Computed values

MoNb2S6Se2W in No. 1; r²SCAN+D3(BJ); cell volume (12 atoms) 229.9 Å³
C2SbSiZr4 in No. 187; HSE06; cell volume 134.6 Å³; number of atoms in the cell 8
Cd2Cu3MgY3 in No. 38; LDA; cell volume (Z = 2) 351.7 Å³
BaAl2S4 in I422; r2SCAN; cell volume (14 atoms) 360.6 Å³
C10H2I2O2S2 in No. 14; r²SCAN+D3(BJ); cell volume 583.7 Å³; number of atoms in the cell 36
ordered In0.5Ga0.5S in No. 187; MACE-MPA-0+D3(BJ) (machine-learned potential); cell volume (8 atoms) 192.7 Å³; volume per atom 24.09 Å³
FeO16Sn2Ti5 in No. 12; r²SCAN+U; cell volume (48 atoms) 520.8 Å³
Mg in No. 229; PET-OMat-S (machine-learned potential); cell volume (2 atoms) 45.29 Å³; volume per atom 22.65 Å³
CdGa4P4S in No. 160; HSE06+D3; cell volume (hexagonal axes, Z = 3) 616.2 Å³
AsB7P2Sb4 in No. 160; PBEsol; cell volume (hexagonal axes, 42 atoms) 650.3 Å³
Au2AsPO8 in C2; PET-OMat-S (machine-learned potential) (remark: doubtful: it relaxed to a cell whose proportions differ from the given one's by over 8%); cell volume (24 atoms) 384.2 Å³
ZnGa2As2 in P3m1; r²SCAN+rVV10; cell volume (5 atoms) 109.7 Å³
In2Ga5As7 in R3m; GFN1-xTB (tight binding); cell volume (hexagonal axes, 42 atoms) 1026 Å³
Y2BiScS6 in Ibca; r2SCAN; cell volume (80 atoms) 2007 Å³; volume per atom 25.09 Å³
HfO9Sr3Zr2 in No. 65; PBEsol; cell volume (30 atoms) 419.9 Å³; volume per atom 14.00 Å³
CuIrTiW in No. 6; SevenNet-0 (machine-learned potential) (remark: doubtful: it relaxed to a cell whose proportions differ from the given one's by over 8%); cell volume (Z = 2) 114.1 Å³; volume per atom 14.26 Å³
CaCrRh2 in No. 123; OFR2; cell volume (Z = 1) 64.09 Å³
KSe2SnTl in No. 12; r²SCAN+rVV10; cell volume (Z = 4) 654.0 Å³; volume per atom 32.70 Å³
CoMnPt6 in No. 99; PBEsol; cell volume (Z = 1) 114.4 Å³
C2NbZr in No. 164; HSE06; cell volume (Z = 3) 142.9 Å³; volume per atom 11.91 Å³
F6Ga2H2Mg in No. 164; r²SCAN+rVV10; cell volume (11 atoms) 155.3 Å³
Ca8Sb5O2I in I422; r2SCAN; cell volume (32 atoms) 934.1 Å³; volume per atom 29.19 Å³
AgCu7 in No. 123; r²SCAN+rVV10; cell volume 96.33 Å³; number of atoms in the cell 8; volume per atom 12.04 Å³
Fe8MnZr3 in No. 160; PBE; cell volume (hexagonal axes, Z = 3) 501.8 Å³
CrPt3As2 in Ibam; r2SCAN (remark: not the ground state); cell volume 388.5 Å³; number of atoms in the cell 24
Al2B3N5 in No. 119; rMS-RPBEl; cell volume (20 atoms) 153.9 Å³
FeCoGe4 in Cmmm; r²SCAN+rVV10; cell volume (12 atoms) 197.2 Å³
NdO4Sb in No. 14; r2SCAN; cell volume 319.9 Å³; number of formula units Z 4
HgP2 in No. 33; HSE06; cell volume (Z = 4) 276.4 Å³
AcCuOS in No. 129; MACE-MPA-0 (machine-learned potential); cell volume (8 atoms) 149.9 Å³
cristobalite-type GeO2 in No. 92; HSE06; cell volume 187.4 Å³; number of atoms in the cell 12; volume per atom 15.62 Å³
tetragonal GeP in No. 107; LDA; cell volume (4 atoms) 68.66 Å³; volume per atom 17.16 Å³